With PET-OMat-S (machine-learned potential), we obtain for rhombohedral Ca4HIN2 (space group R-3m) a unit-cell volume (hexagonal axes) of 471.1 Å³ and a number of formula units Z of 3.